* Mn5Ru [Amm2]: vdW-DF2 conventional cell volume (12 atoms) 143.6 Å³
* tetragonal tantalum gold silicide Ta$_2$AuSi [P4/mmm]: r2SCAN meta-GGA conventional cell volume 64.53 Å³, number of formula units Z 1
* rhombohedral calcium cadmium oxide CaCdO$_2$ [R-3m]: r2SCAN+rVV10 conventional cell volume (hexagonal axes, Z = 3) 158.2 Å³
* monoclinic barium diselenide (BaSe$_2$) [C2/c]: r2SCAN meta-GGA conventional cell volume 404.9 Å³, number of atoms in the cell 12
* orthorhombic ErAsTe [Pnma]: r2SCAN meta-GGA conventional cell volume (12 atoms) 296.8 Å³, volume per atom 24.73 Å³
* WMoO6 [Pmm2]: DFT (PBE) conventional cell volume 115.4 Å³, number of formula units Z 1
* rhombohedral BeZn$_4$S$_3$Te$_2$ [R3m]: HSE06 hybrid DFT conventional cell volume (hexagonal axes, Z = 3) 668.4 Å³
* orthorhombic germanium disulfide (GeS$_2$) [Fdd2]: DFT (PBEsol) conventional cell volume 1981 Å³, number of atoms in the cell 72, volume per atom 27.51 Å³
* tetragonal V-Mo compound V$_7$Mo [P4/mmm]: PET-OMAD-S (machine-learned potential) conventional cell volume 105.7 Å³, number of atoms in the cell 8
* trigonal Hf$_4$In$_2$BN [P-3m1]: PET-MAD-S 1.6 (machine-learned potential) conventional cell volume 141.4 Å³, number of atoms in the cell 8
* tetragonal Ba-Ca-Mg-In compound BaCa$_4$Mg$_4$In [P4/m]: DFT (PBE) conventional cell volume 325.0 Å³, number of atoms in the cell 10
* monoclinic Ag$_4$Ge$_2$TeS$_5$ [Cm]: HSE06 hybrid DFT conventional cell volume 579.5 Å³, number of formula units Z 2
* tetragonal Hf-Ni-Ga compound Hf$_3$Ni$_2$Ga [P4/mmm]: BEEF-vdW conventional cell volume (6 atoms) 101.7 Å³
* La2CuAu2 [C2/m]: r2SCAN meta-GGA conventional cell volume 493.6 Å³, number of atoms in the cell 20
* tetragonal gallium aluminum nitride GaAlN$_2$ [P4/mmm]: PET-MAD-S 1.6+D3(BJ) (machine-learned potential) conventional cell volume 34.88 Å³, number of formula units Z 1
* orthorhombic titanium tantalum palladium silicide TiTaPd$_2$Si$_2$ [Amm2]: TM (remark: doubtful: it relaxed to a cell whose proportions differ from the given one's by over 8%) conventional cell volume 179.0 Å³, number of atoms in the cell 12
* NiGe [Pmmn]: DFT (PBEsol) conventional cell volume (Z = 2) 51.09 Å³, volume per atom 12.77 Å³
* tetragonal strontium iridium nitride Sr$_2$IrN$_2$ [I4/mmm]: r2SCAN meta-GGA conventional cell volume 191.0 Å³, number of formula units Z 2
* MgZnGeSiAs4 [I-4]: r2SCANh conventional cell volume 365.8 Å³, number of atoms in the cell 16
* V2Ru2Co3Pt [Fmmm]: SevenNet-l3i5 (machine-learned potential) conventional cell volume 406.1 Å³, number of formula units Z 4
* triclinic Ni-Pd-Cu-Ag compound Ni$_7$PdCu$_2$Ag$_2$ [P1]: DFT (PBEsol) conventional cell volume 143.5 Å³, number of formula units Z 1
* wulfenite (lead molybdate) [I4$_1$/a]: PET-OMat-S (machine-learned potential) conventional cell volume 372.3 Å³, number of formula units Z 4
* Ga12TeS5Se6 [P31m]: PET-OMAD-S+D3(BJ) (machine-learned potential) conventional cell volume (24 atoms) 532.1 Å³
* monoclinic C$_{20}$H$_{18}$ [C2]: rVV10 conventional cell volume 661.0 Å³, number of formula units Z 2